First-principles data

| Compound | Symmetry | System | Functional | Result |
|---|---|---|---|---|
| NbMo3Ga2C2 | P3m1 | - | DFT (r2SCAN) | E<sub>hull</sub> 51 meV atom⁻¹; atomisation energy per atom 5.77 eV per atom; DOS at E<sub>F</sub> 0.57 per eV per atom; bare electronic specific heat coefficient γ 10.72 mJ/(mol K²); theoretical density 8.34 g/cm3 |
| β-dimolybdenum nitride (Mo2N) | - | - | PBEsol+DMFT | Sommerfeld constant 6.321 mJ/(mol K²) |
| tetragonal Co<sub>3</sub>Cr | I4/mmm, tetragonal | biaxially strained by -0.5% in the (001) plane | PBEsol+DMFT | Sommerfeld constant 27.324 mJ/(mol K²) |
| TaNiTe2 | Pmna | - | PBEsol+DMFT | Sommerfeld constant 4.608 mJ/(mol K²) |